Simulation summary

compound & symmetry & functional & result \\
\hline
Sr3MgO & Pm-3m, no. 221 & r2SCAN+rVV10 & energy above hull (E_hull) 68 meV per atom; cohesive energy 3.28 eV/atom; electronic DOS g(E_F) 0.72 per eV per atom; Sommerfeld constant without mass enhancement 8.45 mJ/(mol K²); theoretical density 3.42 g/cc \\
Na3FeO3 & P21/c, no. 14 & r2SCAN+U & S_vib(50 K) 8.4 J/(mol K); S_vib(100 K) 39.2 J/(mol K); S_vib(200 K) 107.1 J/(mol K); S_vib(298 K) 161.0 J/(mol K); S_vib(600 K) 270.9 J/(mol K); S_vib(1000 K) 357.7 J/(mol K) \\
LiLa2FeO6 & R-3, no. 148 & r2SCAN+U & Cv (T = 50 K) 34 J/(mol K); Cv (T = 100 K) 82 J/(mol K); Cv (T = 200 K) 157 J/(mol K); Cv (T = 298 K) 196 J/(mol K); Cv (T = 600 K) 233 J/(mol K); Cv (T = 1000 K) 243 J/(mol K) \\
Pd5ZnAl2 & I4/mmm, no. 139 & r²SCAN & energy above hull (E_hull) 60 meV per atom; cohesive energy 4.35 eV/atom; electronic DOS g(E_F) 0.33 per eV per atom; Sommerfeld constant without mass enhancement 6.24 mJ/(mol K²); theoretical density 9.43 g/cc \\
Cr4GeC2As & P-6m2, no. 187 & PBEsol+DMFT & electronic specific-heat coefficient γ 46.080 mJ/(mol K²) \\
LaNbSe4 & P2/c, no. 13 & PET-MAD, harmonic, at constant volume, on a structure that the potential relaxed and DFT didn't & MLIP harmonic C_V(298 K) 142.8 J/(mol K) \\
Sc3RhO6 & R-3, no. 148 & r²SCAN & S_vib(50 K) 5 J/(mol K); S_vib(100 K) 27 J/(mol K); S_vib(200 K) 95 J/(mol K); S_vib(298 K) 161 J/(mol K); S_vib(600 K) 309 J/(mol K); S_vib(1000 K) 431 J/(mol K) \\
AgAlSeS & I212121, no. 24 & r²SCAN & S_vib(50 K) 25.2 J/(mol K); S_vib(100 K) 56.0 J/(mol K); S_vib(200 K) 104.4 J/(mol K); S_vib(298 K) 138.8 J/(mol K); S_vib(600 K) 204.4 J/(mol K); S_vib(1000 K) 254.8 J/(mol K) \\